Computed values

1. Ca₂HfTiO₆ (space group P4/mcc): r2SCAN meta-GGA heat of formation -3.56 eV/atom
2. AgCu₂PSe₄ (space group I4̄2m): PET-MAD-S 1.6+D3(BJ) (machine-learned potential) heat of formation -0.18 eV/atom
3. lanthanum monosilicide (LaSi) (space group Cmcm): DFT (PBEsol) heat of formation -0.79 eV/atom [measured: LaSi (Pnma): formation enthalpy = -130 kJ/mol (298 K)]
4. Sr2Pb (space group Fm-3m): DFT (PBEsol) heat of formation -0.53 eV/atom
5. KTlCu2F6 (space group Fm-3m): r2SCAN meta-GGA heat of formation -2.12 eV/atom
6. Ta2NiS5 (space group Cmcm): r2SCAN+rVV10, corrected for spin-orbit coupling heat of formation -1.06 eV/atom
7. MAX-phase Ti₂GaN: r2SCAN meta-GGA heat of formation -1.33 eV/atom
8. CuGaF₆ (space group Fm3̄m): r2SCAN meta-GGA heat of formation -2.21 eV/atom
9. Ga₃Se₃S (space group R3̄m): TM heat of formation -0.46 eV/atom
10. Bi₄Sb₂Se₉ (space group P3̄m1): r2SCAN+rVV10 heat of formation -0.38 eV/atom
11. BaMgPtGe₂ (space group I4̄m2): optB88-vdW heat of formation -0.67 eV/atom
12. Sc₃SiC (space group Cmcm): r2SCAN meta-GGA heat of formation -0.73 eV/atom